Calculated properties

Ti3Bi2 intermetallic in R-3m, No. 166 was studied in DFT (r2SCAN), where its cell volume (hexagonal axes, 30 atoms) equals 639.9 Å³.
AsS3Se2Zr4 in C2/m, No. 12 was studied in SevenNet-0 (machine-learned potential), where its cell volume (20 atoms) equals 452.2 Å³ and its volume per atom equals 22.61 Å³.